First-principles data

According to r2SCAN, GdAl₂Si₂ [No. 164] has a states at the Fermi level of 0.34 per eV per atom.

According to r2SCAN, PdZnAl₄ [No. 141] has a states at the Fermi level of 0.30 per eV per atom.